DFT results

At the r2SCAN level, NaCe4S5 [I4/m] shows a plasma frequency of 2.99 eV, a rms Fermi velocity of 3.92 ×10⁵ m/s, a resistivity times mean free path of 22.8 ×10⁻¹⁶ Ω m², a lowest plasma frequency of 2.56 eV, a highest plasma frequency of 3.70 eV and a resistivity times mean free path along best axis of 14.6 ×10⁻¹⁶ Ω m².

According to r2SCAN, YRhIr2B2 [Cmmm] has a permittivity at 633 nm (ε2) of 21.

At the r2SCAN level, Sc2MnGe2 [P4/mbm] shows a reflectance (450 nm) of 42 %, a reflectance (550 nm) of 41 %, a reflectance (633 nm) of 42 % and a reflectance (650 nm) of 43 %.

According to r2SCAN+rVV10 with HSE06 band edges, Mg on Ga's site in CuGa3As2Te2 [P-4m2] (site 2f at 0.5 0.5 0.27, in the growth that favours it most) has a formation energy with Fermi level in mid gap of 0.36 eV.

According to r2SCAN+U, CaFe2O4 [Cmcm] has a mean Bader basin volume (Ca) of 10.7 Å³, a mean Bader basin volume (Fe) of 7.7 Å³ and a mean Bader basin volume (O) of 12.2 Å³.

At the r2SCAN level, Ca2AuGa7 [P4mm] shows a states at Fermi level with spin-orbit coupling of 0.20 per eV per atom.

According to r2SCAN+U, CoMnAsO6 [C2/c] has a largest spin moment within a sphere of 3.03 μB and a best other order less best altermagnet of -20 meV per magnetic atom.

According to r2SCAN, LiFe7Co16Sn7P [R3m] has a density of 8.85 g/cm³, an energy above competing phases of 115 meV/atom, a cohesive energy of 4.30 eV/atom and a states at Fermi level of 0.16 per eV per atom.

According to r2SCAN, Sc3Ga2 [P4/mbm] (no spin) has a density of 4.43 g/cm³, a cohesive energy of 4.15 eV/atom and a states at Fermi level of 0.669 per eV per atom.

According to r2SCAN+rVV10, Cd2PbSb2 [P-3m1] has an electron density of states mass of 0.42 m_e, an effective density of conduction states at 300 K of 6.8e+18 per cm³, a distance to the next conduction band of 1.04 eV, a hole mass of 0.25 m_e, a hole density of states mass of 2.1 m_e and an effective density of valence states at 300 K of 7.9e+19 per cm³.

According to r2SCAN, FeNi5Pt8In2 [Fmmm] has an energy of formation of -0.28 eV/atom.

According to r2SCAN+rVV10, Pm-3m RuAl(110) on Pm-3m Ti3AlN(100), fit 2 has a work of separation of 4.08 J/m², a shortest distance across of 2.49 Å and a contact potential of 0.679 eV.

At the r2SCAN level, Pd5Se8 [F-43m] shows a mean on site force constant (Pd) of 188 N/m and a mean on site force constant (Se) of 125 N/m.

At the r2SCAN level, AuNiSn [P4/nmm] (on the lattice of CuNiSn) shows a mean distance to the nearest neighbour of 2.584 Å and a mean distance from the Au site to its 9 nearest neighbours of 2.655 Å.

According to r2SCAN+rVV10 with HSE06 band edges, ML WSi2N4 supported on tantalum diselenide (remark: this method failed a lab check: a barrier's change between two contacts, against spectra) has an electron barrier of 2.32 eV and a hole barrier of 0.374 eV.

At the PBEsol level, 2H-BaNiO3 [P6_3/mmc] shows a calculated band gap of 1.01 eV.

At the r2SCAN level, Y3Ag3Ga8 [Immm] shows a shear modulus of 50.3 GPa, a Young's modulus of 127 GPa, a Poisson ratio of 0.26, a density of 7.25 g/cm³, a hydrostatic bulk modulus of 88.2 GPa and a universal anisotropy index of 0.29.

According to r2SCAN, a bismuth substitutional on tellurium (BiTe) in Cs2Mn3Te4 [Ibam] (1 in 16) (remark: not the ground state) has a substitution energy of 1.99 eV.

At the r2SCAN with spin–orbit coupling level, C2H3AgN6O2 [P21/c] shows a valence spin splitting of 0.00 meV, a valence spin splitting coefficient α of 0.00 eV Å, a conduction spin splitting of 0.00 meV and a conduction spin splitting coefficient α of 0.00 eV Å.

According to r2SCAN+rVV10, ZrHTeI [R3m] has a shear modulus of 23.4 GPa, a Young's modulus of 57.8 GPa, a Poisson ratio of 0.24, a density of 6.26 g/cm³, a hydrostatic bulk modulus of 30.6 GPa and a universal anisotropy index of 3.5.

According to r2SCAN, NaSbO2F2 [P2_1/c] has an electron density of states mass of 0.60 m_e, an effective density of conduction states at 300 K of 1.2e+19 per cm³, a distance to the next conduction band of 2.24 eV, a hole mass of 19 m_e, a hole density of states mass of 27 m_e and an effective density of valence states at 300 K of 3.6e+21 per cm³.

At the r2SCAN+rVV10 with HSE06 band edges level, antisite gallium on the tellurium sublattice (GaTe) in Ga2Te3 [Cc] (site 4a at 0.13 0.42 0.36) (remark: further charges may be stable) shows an emission width at 300 K (electron capture at charge +1) of 0.32 eV.

At the r2SCAN level, CuIn3P2S2 [P-4m2] (at 300 K) shows a frequency below which heat is carried in 100 nm grains (50%) of 55 cm-1 and a frequency below which heat is carried in 100 nm grains (90%) of 102 cm-1.

According to r2SCAN shifted to the HSE06 gap, Ca2NbWN5 [Cmc2_1] has an onset of direct absorption at 1 per μm of 2.93 eV, a calculated onset above band gap of 0.17 eV, an onset of direct absorption at 10 per μm of 3.14 eV, a direct absorption at 589 nm of 0.00 per μm and an efficiency of an ideal solar cell 0.5 μm thick by direct absorption of 4.9 %.